Computed values

| Crystal | Space group | Functional | Result |
|---|---|---|---|
| potassium hexachlorotellurate | P21/c, monoclinic | r2SCAN+rVV10 | cell volume (Z = 2) 511.4 Å³ |
| PbSnSTe | R3m, rhombohedral | PET-OMAD-S (machine-learned potential) | cell volume V (hexagonal axes, 12 atoms) 339.6 Å³; volume per atom 28.30 Å³ |
| Ba6ScPbO2 | I4/mmm, tetragonal | DFT-PBEsol | unit-cell volume 637.0 Å³; number of atoms in the cell 20; volume per atom 31.85 Å³ |
| SrCaYBiO6 | P21, monoclinic | DFT-r2SCAN | volume of the unit cell 286.6 Å³; number of formula units Z 2 |
| Ta2MoCo | P4/mmm, tetragonal | PET-OMat-S (machine-learned potential) | unit cell volume 62.71 Å³; number of atoms in the cell 4 |
| Hf2MoIn | P4/mmm, tetragonal | SCAN | cell volume 78.20 Å³; number of formula units Z 1 |
| NbCrSi | P-62m, hexagonal | MACE-MPA-0 (machine-learned potential) | volume of the unit cell (Z = 3) 126.5 Å³; volume per atom 14.05 Å³ |
| Y4BiSb3 | Cmmm | DFT-r2SCAN | cell volume V 485.6 Å³; number of atoms in the cell 16 |
| Sb4Te3 | R-3m, rhombohedral | optPBE-vdW | cell volume (hexagonal axes, 42 atoms) 1422 Å³ |
| WMoCo6 | P-6m2, hexagonal | MACE-MPA-0 (machine-learned potential) | unit-cell volume 92.60 Å³; number of atoms in the cell 8 |
| MgPtNiIn | F-43m, cubic | DFT (LDA) | cell volume V 238.8 Å³; number of atoms in the cell 16 |
| Al3Ga2P3Se3 | Pmm2, orthorhombic | HSEsol | conventional cell volume 241.7 Å³; number of formula units Z 1 |